DFT results

cubic Na6O(SO4)2 (space group No. 225) / r2SCAN+rVV10 / volume of the unit cell (68 atoms): 877.9 Å³
tetragonal ordered Hf0.5Zr0.5SiO4 (space group No. 119) / DFT (PBEsol) / conventional cell volume: 259.4 Å³ / number of atoms in the cell: 24
tetragonal SrPbBr4 (space group No. 129) / r2SCAN+D3(BJ) / unit cell volume: 383.6 Å³ / number of formula units Z: 2
B3 zinc oxide / PET-OMat-S (machine-learned potential) / cell volume V (Z = 4): 99.18 Å³